formula & symmetry & theory & static-lattice bulk modulus [GPa] & incompressibility at 0 K [GPa] & incompressibility at 300 K [GPa] & heat capacity at constant pressure (T = 300 K) [J/(mol K)] & heat capacity per unit mass at 300 K [kJ/(kg K)] & experiment \\
\hline
Hf$_3$TiO$_8$ & P$\bar{1}$ & DFT-r2SCAN & 182 & 175 & 160 & 228 & 0.321 & - \\
SrCu$_2$O$_2$ & I4$_1$/amd & DFT-r2SCAN & 76 & 74 & 71 & 108.5 & 0.439 & - \\
β-SeO2 & Pmc21 & r2SCAN+rVV10 & 26 & 25 & 21 & 58.2 & 0.524 & SeO2 (P42/mbc): heat capacity = 58 J/(mol K) \\
Ba(O$_2$)$_3$ & C2/c & DFT-r2SCAN & 24 & 21 & 14 & 154.0 & 0.659 & - \\